Calculated properties

According to r²SCAN, Y3AlO6 (Cmc21) (at 300 K) has a lattice thermal conductivity (kL) of 5.3 W/m·K, a lattice thermal conductivity κ_pure of isotopically pure material of 5.3 W/m·K, a κ_lat (grain size 100 nm) of 3.6 W/m·K, a phonon thermal diffusivity of 2.2 mm²/s, a volumetric heat capacity at constant volume of 2.42 MJ/(m³ K) and a heat-capacity-weighted phonon–phonon linewidth in per cent of frequency of 1.8.